Q: What does DFT (r2SCAN) give for Gd6Zn23 in Fm-3m, no. 225?
A: The cell volume is 2015 Å³ and the number of atoms in the cell is 116.

Q: What does DFT (PBEsol) give for WVC2 in P3m1, no. 156?
A: The volume of the conventional unit cell is 142.1 Å³ and the number of formula units Z is 3.